First-principles data

Crystal  Symmetry  System  Method  Electronic specific heat coefficient [mJ/(mol K²)]
Co5Al4Si  P4/mmm  -  PBEsol+DMFT  23.56
NiAu  -  (001)-oriented slab, about 14 Å thick  PBEsol+DMFT  19.760
NaNiO$_2$  P2$_1$/c, no. 14  -  PBEsol+DMFT  38.488
NiBiSe  -  (001)-oriented slab, about 9 Å thick, with In for the outermost Bi  PBEsol+DMFT  7.965